Computed values

[MACE-MPA-0 (machine-learned potential)] YTaO4 (space group Cmmm): volume of the conventional unit cell (12 atoms) = 163.1 Å³, volume per atom = 13.59 Å³
[PBE] InGa2AlO6 (space group Cm): volume of the conventional unit cell = 229.6 Å³, number of atoms in the cell = 20
[r²SCAN] NaNiGe (space group P213): volume of the conventional unit cell = 242.2 Å³, number of formula units Z = 4
[PBE] In1 Pt2 Zr1 (space group Fm-3m, #225): volume of the conventional unit cell = 295.2 Å³, number of atoms in the cell = 16
[r²SCAN] U2PS (space group R-3m): volume of the conventional unit cell (hexagonal axes, 12 atoms) = 270.0 Å³, volume per atom = 22.50 Å³
[BLYP] hexagonal zinc telluride (space group P63mc, #186): volume of the conventional unit cell = 127.9 Å³, number of atoms in the cell = 4, volume per atom = 31.98 Å³
[r²SCAN] C1 Ge9 (space group R3m, #160): volume of the conventional unit cell (hexagonal axes, Z = 3) = 621.2 Å³
[HSEsol] Ag1 Cu2 Ni3 (space group P-3m1, #164) (remark: doubtful: the cell isn't fully relaxed): volume of the conventional unit cell = 147.1 Å³, number of formula units Z = 2, volume per atom = 12.26 Å³